First-principles data

compound	space group	method	remark	result
AgScO2	No. 166	r2SCAN	-	cell volume V (hexagonal axes) 150.2 Å³; number of atoms in the cell 12; volume per atom 12.52 Å³
La2Y2PSbBi2	No. 10	HSE06	-	unit cell volume 249.7 Å³; number of formula units Z 1
Ti2Al3	No. 139	PET-OMat-S (machine-learned potential)	-	cell volume 162.1 Å³; number of formula units Z 2; volume per atom 16.21 Å³
Ag4Au4Al	Cm	EAM (force field)	-	conventional cell volume (18 atoms) 302.0 Å³
CsKCdI4	P21/m	r2SCAN+rVV10	-	conventional cell volume (14 atoms) 632.2 Å³
enargite-type Cu3PS4	-	PET-OMAD-S (machine-learned potential)	-	unit cell volume (16 atoms) 267.6 Å³
perovskite InCrO3	-	PBE	-	cell volume 215.8 Å³; number of formula units Z 4
ZnInAlSe4	No. 82	r2SCAN+rVV10	-	unit cell volume 356.4 Å³; number of formula units Z 2
Sb2Se2S	No. 8	MACE-MPA-0+D3(BJ) (machine-learned potential)	-	cell volume V 251.7 Å³; number of atoms in the cell 10
Mg3Cu2O4Cl2	I4/mmm	LDA	doubtful: it relaxed to a cell whose proportions differ from the given one's by over 8%	unit cell volume 261.7 Å³; number of formula units Z 2
CsRbO	No. 216	MS2	-	unit cell volume (12 atoms) 338.6 Å³
Mo2Ir6B	No. 164	r2SCAN	-	unit cell volume (9 atoms) 124.4 Å³
Pt2Pd3	C2/m	PBE	-	volume of the unit cell 153.8 Å³; number of atoms in the cell 10; volume per atom 15.38 Å³
BaTa2O6	No. 193	PBE	-	conventional cell volume 287.6 Å³; number of formula units Z 2
CsCdAlSe3	No. 5	r2SCAN	-	unit cell volume 860.9 Å³; number of formula units Z 4; volume per atom 35.87 Å³
BaPdO3	C2/m	r2SCAN+SOC	-	unit cell volume 298.8 Å³; number of atoms in the cell 20
CsAgBiCl6	C2	r2SCAN	-	unit cell volume (18 atoms) 651.9 Å³; volume per atom 36.22 Å³
HfSi3O8	No. 42	MACE-MPA-0 (machine-learned potential)	-	unit cell volume (48 atoms) 994.1 Å³
SiGe	No. 164	PET-OMAD-S (machine-learned potential)	-	cell volume 84.99 Å³; number of formula units Z 2
NaMo2O4	No. 11	PBEsol	-	unit cell volume (Z = 4) 335.7 Å³
MgYCuP2	No. 156	r2SCAN	-	cell volume (5 atoms) 94.38 Å³
CoCrO(PO4)	No. 62	r2SCAN+U	-	unit cell volume (Z = 4) 342.7 Å³
Pt2B	No. 194	r2SCAN0	-	volume of the unit cell (Z = 2) 75.30 Å³; volume per atom 12.55 Å³
CoPd7	No. 225	PBEsol	-	unit cell volume 454.0 Å³; number of formula units Z 4